DFT results

| crystal | symmetry | functional | result |
|---|---|---|---|
| tetragonal Ca<sub>3</sub>Pt<sub>2</sub>Au | P4/mmm, #123 | DFT (r2SCAN) | mean Bader atomic volume of calcium 12.9 Å3; mean Bader atomic volume of platinum 30.1 Å3; mean Bader atomic volume of gold 31.5 Å3 |
| Ag2Te3S | Cc | r²SCAN+rVV10 | mean Bader atomic volume of silver 21.1 Å3; mean Bader atomic volume of tellurium 30.0 Å3; mean Bader atomic volume of sulfur 24.4 Å3 |